{"compound": "GaN", "space_group": "No. 160", "method": "DFT (PBEsol)", "unit cell volume (hexagonal axes, 30 atoms) [Å³]": 341.2}
{"compound": "CoMg₄O₅", "space_group": "No. 2", "method": "r2SCAN+U", "conventional cell volume (20 atoms) [Å³]": 187.4}
{"compound": "Ba₃N₄O₉Si₆", "space_group": "No. 143", "method": "SevenNet-l3i5 (machine-learned potential)", "cell volume V [Å³]": 320.4, "number of atoms in the cell": 22}
{"compound": "AsMgTe", "space_group": "No. 31", "method": "DFT (PBEsol)", "conventional cell volume [Å³]": 146.9, "number of formula units Z": 2, "volume per atom [Å³]": 24.48}